First-principles data

orthorhombic Ba2YInTe5 (Cmc21, #36) by r2SCAN with spin–orbit coupling (remark: The undoped crystal's own electrons and holes change the coefficient by 10 μV/K or more up to 10¹⁸ per cm³ at 900 K, and the second set's often at heavier doping and lower temperature too. Those values hang on the gap, and on giving electrons and holes the same relaxation time. r2SCAN usually makes a gap too narrow. HSE06 gives these bands a gap of 1.14 eV) => Seebeck coefficient at zero doping and T = 600 K -356 μV K⁻¹, Seebeck coefficient at zero doping and T = 900 K -269 μV K⁻¹
C40 chromium disilicide (P6222, #180) by r2SCAN with spin–orbit coupling (remark: The undoped crystal's own electrons and holes change the coefficient by 10 μV/K or more up to 10¹⁹ per cm³ at 600 K and up to 10²⁰ at 900 K, and the second set's often at heavier doping and lower temperature too. Those values hang on the gap, and on giving electrons and holes the same relaxation time. HSE06 gives these bands a gap of 1.37 eV) => intrinsic Seebeck coefficient along the a axis at 300 K -330 μV K⁻¹, intrinsic Seebeck coefficient along the a axis at 600 K -196 μV K⁻¹, intrinsic Seebeck coefficient along the a axis at 900 K -130 μV K⁻¹, Sc (undoped, 300 K) 460 μV K⁻¹, Sc (undoped, 600 K) 403 μV K⁻¹, Sc (undoped, 900 K) 365 μV K⁻¹
monoclinic AuGeAs (C2, #5) by HSE06 with spin–orbit coupling => S (undoped, third-best conducting axis, 300 K) -634 μV K⁻¹, S (undoped, third-best conducting axis, 600 K) -335 μV K⁻¹, S (undoped, third-best conducting axis, 900 K) -198 μV K⁻¹
β-BaCu4S3 by HSE06 with spin–orbit coupling => intrinsic Seebeck coefficient along the a axis at 600 K 390 μV K⁻¹, intrinsic Seebeck coefficient along the a axis at 900 K 290 μV K⁻¹, thermopower S (undoped, b direction, 600 K) -437 μV K⁻¹, thermopower S (undoped, b direction, 900 K) -332 μV K⁻¹, Sc (undoped, 600 K) -608 μV K⁻¹, Sc (undoped, 900 K) -446 μV K⁻¹